1. Bi1 Ni1 O3 in Imma: PBEsol+DMFT max. long-lived d moment (PM state) 0.643 μ_B, instantaneous d-shell moment (maximum over sites) 1.386 μ_B, quasiparticle mass enhancement factor m*/m_b 2.652